First-principles data

Crystal  Space group  Theory  Result
CdGeO$_{3}$ (cadmium metagermanate)  C2/c  Boltzmann equation in r2SCAN  r2SCAN BTE coherent share of κ$_{lat}$ at 300 K 9.51 %; highest-to-lowest directional ratio of lattice thermal conductivity κ$_{l}$ at 300 K obtained by solving the BTE with r2SCAN force constants 1.52; lattice thermal conductivity along the least conductive direction at 300 K (r2SCAN) 3.03 W m-1 K-1; average phonon broadening relative to mode frequency at 300 K from the BTE with the r2SCAN functional 2.28 %; isotropic average of the lattice thermal conductivity tensor at 300 K (Boltzmann transport, r2SCAN meta-GGA) 3.61 W m-1 K-1
Ba2Zn2Sb2O  P63/mmc  Boltzmann equation in r2SCAN  r2SCAN BTE coherent share of κ$_{lat}$ at 300 K 4.56 %; highest-to-lowest directional ratio of lattice thermal conductivity κ$_{l}$ at 300 K obtained by solving the BTE with r2SCAN force constants 1.37; lowest principal lattice thermal conductivity at 300 K from the phonon Boltzmann equation with r2SCAN force constants 2.33 W m-1 K-1; average phonon broadening relative to mode frequency at 300 K from the BTE with the r2SCAN functional 1.70 %; isotropic average of the lattice thermal conductivity tensor at 300 K (Boltzmann transport, r2SCAN meta-GGA) 2.91 W m-1 K-1